BaY2O4 (Cmcm) was studied in HSE12s (remark: without LO-TO splitting), where its top zone-centre optical mode equals 598 cm^-1.